P6/mmm YSi2(10-10) on Fm-3m Co2FeSi(100)
functional: r2SCAN+rVV10
work of separation: 5.54 J/m^2
d_min (film–substrate): 2.30 Å
Φ(YSi2) − Φ(Co2FeSi): 0.21 eV

SrRuO3(010) [Pnma]/Zr3Ge(100) [P4_2/n] stack
functional: r2SCAN+rVV10
work of separation: 5.85 J/m^2
d_min (film–substrate): 2.00 Å
Φ(SrRuO3) − Φ(Zr3Ge): 1.32 eV

BeSe(110) [F-43m]/ZrO2(110) [Fm-3m] stack, lattice match 3
functional: r2SCAN+rVV10
work of separation: 1.27 J/m^2
d_min (film–substrate): 1.56 Å
interface dipole (ID): 3.12 eV

Fd-3m HfMo2(110) on F-43m CdS(110)
functional: r2SCAN+rVV10
remark: this method failed a lab check: work of separation
work of separation: 2.59 J/m^2

NbRu(111) [P4/mmm]/TmOI(001) [P4/nmm] stack
functional: r2SCAN+rVV10
remark: this method failed a lab check: work of separation
work of separation: 0.72 J/m^2

Sn(100) [I4_1/amd]/Gd2BiO2(001) [I4/mmm] stack
functional: r2SCAN+rVV10
work of separation: 2.17 J/m^2
d_min (film–substrate): 3.19 Å
Φ(Sn) − Φ(Gd2BiO2): 0.0825 eV

Pb(111) in contact with B-terminated VB2(0001) (aluminium diboride type)
functional: r2SCAN+rVV10
work of separation: 1.64 J/m^2
adhesion work (no more than twice the surface energy of the metal): 0.93 J/m^2
contact angle θ: 0 °
metal–substrate distance: 2.55 Å

NaYS2(0001) [R-3m]/In4Sn3O12(001) [P-1] stack
functional: r2SCAN+rVV10
work of separation: 0.866 J/m^2
d_min (film–substrate): 2.19 Å
interface dipole (ID): -2.52 eV

TbHg(110) [Pm-3m]/Ca2Ga2O5(010) [Ima2] stack
functional: r2SCAN+rVV10
remark: this method failed a lab check: work of separation
work of separation: 2.39 J/m^2

Sc(0001) in contact with ReB2(10−10) (rhenium diboride type)
functional: r2SCAN+rVV10
remark: this method failed its lab check
work of separation: 5.01 J/m^2
adhesion work (no more than twice the surface energy of the metal): 3.00 J/m^2
contact angle θ: 0 °

Pm-3m LaSn3(100) on Fm-3m NaF(100), fit 2
functional: r2SCAN+rVV10
remark: this method failed a lab check: work of separation
work of separation: 0.613 J/m^2

Fm-3m MgS(100) on R-3c NaNO3(10-14)
functional: r2SCAN+rVV10
work of separation: 0.331 J/m^2
d_min (film–substrate): 2.22 Å
interface dipole (ID): 0.687 eV

HfSe3(001) [P2_1/m]/Cu2ZnGeS4(110) [I-42m] stack
functional: r2SCAN+rVV10
work of separation: 0.319 J/m^2
d_min (film–substrate): 2.41 Å
interface dipole (ID): -0.444 eV

P-4m2 Si3Ge(112) [diamond structure (110)] on R-3m KLaO2(10-14)
functional: r2SCAN+rVV10
work of separation: 0.90 J/m^2
d_min (film–substrate): 1.66 Å
interface dipole (ID): 3.04 eV

PdCoO2(0001) [R-3m]/YOF(0001) [R-3m] stack
functional: r2SCAN+rVV10
remark: this method failed a lab check: work of separation
work of separation: 0.96 J/m^2

ZnTe(111)A [F-43m]/Sb2Te3(0001) [R-3m] stack, lattice match 2
functional: r2SCAN+rVV10
work of separation: 0.368 J/m^2
d_min (film–substrate): 2.95 Å
interface dipole (ID): 0.343 eV